First-principles data

Formula  Symmetry  Method  Result
rock salt VN  -  PBE+U  spin contribution to the V magnetic moment 1.37 Bohr magnetons
tetragonal Y2ZrGaN  P4/mmm, No. 123  r2SCAN  shortest Zr–N bond length 2.21 Å; shortest Y–N bond length 2.38 Å; shortest Y–Ga bond length 3.25 Å